Calculated properties

With DFT-r2SCAN, we obtain for Zr5Ru4Ga in P4/mmm a 400–700 nm absorption cross section per volume of a sphere in water in the small-particle limit of 11 μm²/μm³ and a 700–1350 nm absorption cross section per volume of a sphere in water in the small-particle limit of 4.1 μm²/μm³.
Calculations on Zn5Ga6Al in C2/m with DFT-r2SCAN yield a 400–700 nm absorption cross section per volume of a sphere in water in the small-particle limit of 4.0 μm²/μm³ and a 700–1350 nm absorption cross section per volume of a sphere in water in the small-particle limit of 2.3 μm²/μm³.